Computed values

rev-vdW-DF2 gives MoWTe4 in P-6m2 an average electron effective mass of 0.46 m₀. r²SCAN gives double perovskite LiSm2IrO6 an average electron effective mass of 5.20 m₀. r²SCAN predicts that Zn4B6O12S in I-43m, #217 has an average electron effective mass of 0.52 m₀. HSE06 without spin-orbit coupling, over all directions predicts that Bi3SbO7 in Cmcm, #63 (carriers: electrons) has an average electron effective mass of 1.07 m₀. HSE06 gives Cs2NaGaI4 in P2/m, #10 an average electron effective mass of 0.55 m₀. r²SCAN gives Mg2PSe in R3m an average electron effective mass of 0.21 m₀. r²SCAN predicts that Ba3Sc2Cu2O5S2 in I4/mmm, #139 (+1% biaxial strain in the (110) plane) has an average electron effective mass of 0.46 m₀. r2SCAN+rVV10 gives ordered NBr0.5Cl0.5 in C2/c, #15 an average electron effective mass of 9.70 m₀. LDA predicts that NaCaP in F-43m, #216 has an average electron effective mass of 0.68 m₀. r2SCAN+rVV10 gives Tl2Mg3Cl8 in C2/m, #12 an average electron effective mass of 1.90 m₀. GLLB-SC gives ordered Cs2AuAs0.5P0.5 in Amm2, #38 (-1.6% uniaxial strain along [100]) (remark: doubtful) an average electron effective mass of 0.47 m₀. r2SCAN+U predicts that CaVF4 in I4_1md, #109 has an average electron effective mass of 0.59 m₀. r2SCAN+rVV10 predicts that AgBiP2S6 in P-1, #2 has an average electron effective mass of 0.44 m₀. r2SCAN+rVV10 predicts that C15H15NO3S in P-1, #2 has an average electron effective mass of 6.60 m₀. r²SCAN predicts that ordered K0.5Li0.5BeBi in P-3m1, #164 (remark: doubtful) has an average electron effective mass of 0.17 m₀. r²SCAN predicts that SbAl3N4 in Cm, #8 has an average electron effective mass of 0.58 m₀. r2SCAN+rVV10 predicts that C16H14O6Zn in P2_1, #4 has an average electron effective mass of 8.10 m₀. PBEsol gives SrZn2Cl2F4 in Cm an average electron effective mass of 0.47 m₀. r²SCAN predicts that Pb2RhF8 in P-1, #2 has an average electron effective mass of 13.00 m₀. r²SCAN predicts that CsBC2F8 in P2_1/m, #11 has an average electron effective mass of 1.10 m₀. r²SCAN predicts that Bi3SnO7 in C222_1, #20 has an average electron effective mass of 4.10 m₀. PBEsol+D3(BJ)-ATM gives K3H2Cl in P-3m1, #164 an average electron effective mass of 0.51 m₀. r²SCAN predicts that chalcopyrite AgInS2 (-0.5% uniaxial strain along [110]) has an average electron effective mass of 0.13 m₀. r²SCAN predicts that ordered Na0.5Li0.5LuF4 in Cmcm, #63 has an average electron effective mass of 0.60 m₀.